| crystal | space group | functional | result | observed |
|---|---|---|---|---|
| MnAsO4 | Cc | r2SCAN+U | energy above hull 72 meV/atom; density 4.77 g/cm³ | - |
| K$_{2}$VTe$_{3}$O$_{12}$ | R$\bar{3}$m, no. 166 | r2SCAN | energy above hull 2 meV/atom; cohesive energy 4.19 eV/atom; density 4.61 g/cm³; formation energy with spin-orbit coupling -1.550 eV/atom | - |
| C$_{14}$H$_{8}$Cl$_{5}$O$_{3}$PS | P$\bar{1}$, no. 2 | r2SCAN+rVV10 | energy above hull 263 meV/atom; cohesive energy 4.90 eV/atom; density 1.77 g/cm³ | - |
| K$_{2}$SbCl$_{3}$F$_{2}$ | P2$_{1}$2$_{1}$2$_{1}$, no. 19 | r2SCAN | energy above hull 0.0 meV/atom; cohesive energy 3.40 eV/atom; density 2.86 g/cm³; formation energy with spin-orbit coupling -2.159 eV/atom | - |
| Li$_{7}$Nb$_{8}$O$_{24}$ | P1, no. 1 | r2SCAN | energy above hull 41 meV/atom; cohesive energy 6.08 eV/atom; density 4.59 g/cm³ | - |
| MgCuH3 | Ama2 | r2SCAN | energy above hull 53 meV/atom; cohesive energy 2.63 eV/atom; density 3.15 g/cm³ | - |
| elpasolite Cs$_{2}$NaLuCl$_{6}$ | Fm$\bar{3}$m, no. 225 | r2SCAN+rVV10 | energy above hull 0.0 meV/atom; cohesive energy 4.04 eV/atom; density 3.83 g/cm³ | - |
| CsRbMnCl$_{4}$ | P2$_{1}$/m, no. 11 | r2SCAN+U+rVV10 | energy above hull 38 meV/atom; density 3.12 g/cm³ | - |
| RaSr$_{2}$F$_{6}$ | I4/mmm, no. 139 | r2SCAN | energy above hull 28 meV/atom; cohesive energy 5.30 eV/atom; density 5.31 g/cm³; formation energy with spin-orbit coupling -4.156 eV/atom | - |
| Tl$_{3}$Sc$_{3}$PaS$_{8}$ | R$\bar{3}$m, no. 166 | r2SCAN+rVV10 | energy above hull 38 meV/atom; cohesive energy 5.05 eV/atom; density 5.45 g/cm³; formation energy with spin-orbit coupling -1.605 eV/atom | - |
| C$_{19}$H$_{16}$N$_{4}$O | Cc, no. 9 | r2SCAN+rVV10 | energy above hull 196 meV/atom; cohesive energy 5.19 eV/atom; density 1.35 g/cm³ | - |
| Pb2LaAgS4 | Cmcm | r2SCAN+rVV10 | energy above hull 62 meV/atom; cohesive energy 4.34 eV/atom; density 6.60 g/cm³; formation energy with spin-orbit coupling -1.042 eV/atom | - |
| Cs2Cu3HfF12 | R-3m | r2SCAN+U | energy above hull 1 meV/atom; density 4.75 g/cm³; formation energy with spin-orbit coupling -2.803 eV/atom | - |
| LiSr$_{4}$B$_{3}$N$_{6}$ | Im$\bar{3}$m, no. 229 | r2SCAN | energy above hull 0.0 meV/atom; cohesive energy 5.28 eV/atom; density 3.81 g/cm³ | density 3.797 g/cm³ (cubic, X-ray density) |
| WOTe$_{7}$Cl$_{5}$ | Pcca, no. 54 | r2SCAN+rVV10 | energy above hull 8 meV/atom; cohesive energy 3.21 eV/atom; density 5.11 g/cm³; formation energy with spin-orbit coupling -0.680 eV/atom | - |
| ordered K$_{0.8}$Na$_{0.2}$F | R$\bar{3}$m, no. 166 | r2SCAN | energy above hull 24 meV/atom; cohesive energy 3.80 eV/atom; density 2.62 g/cm³ | - |